Simulation summary

compound, symmetry, method, remark, result
AuMgSr₂, #160, DFT (PBEsol), -, unit cell volume (hexagonal axes) 431.4 Å³; number of formula units Z 3; volume per atom 35.95 Å³
Zn2SeTe, P3m1, revTPSS, -, unit cell volume 99.81 Å³; number of atoms in the cell 4; volume per atom 24.95 Å³
PtPdSr₂As₂, #7, r2SCAN+D3(BJ)-ATM, -, volume of the unit cell (Z = 2) 275.8 Å³
AgKTe, #194, r2SCAN+rVV10, -, unit cell volume (Z = 2) 184.1 Å³
lead thiosilicate, #40, DFT (PBEsol), -, cell volume (Z = 4) 668.4 Å³
Al₂In₄N₃As₃, #25, MACE-MPA-0 (machine-learned potential), doubtful: it relaxed to a cell whose proportions differ from the given one's by over 8%, conventional cell volume (Z = 1) 233.7 Å³; volume per atom 19.47 Å³
cubic lithium sulphide, -, DFT (PBEsol), -, unit cell volume 180.9 Å³; number of atoms in the cell 12
ordered CdTe₀.₇₅Se₀.₂₅, #215, PET-OMAD-S (machine-learned potential), -, volume of the unit cell (8 atoms) 261.4 Å³
Os₂LiK₂O₆, #148, DFT (PBE), -, unit-cell volume (hexagonal axes) 468.6 Å³; number of atoms in the cell 33; volume per atom 14.20 Å³
ZrGe2O6, C222, MACE-MPA-0 (machine-learned potential), -, volume of the unit cell 358.2 Å³; number of formula units Z 2; volume per atom 19.90 Å³
MoTi₄N₅, #12, PET-OMAD-S (machine-learned potential), -, unit cell volume 188.2 Å³; number of atoms in the cell 20
Ni₆TiHf₄Mg, #44, DFT (PBEsol), -, unit-cell volume (Z = 2) 358.1 Å³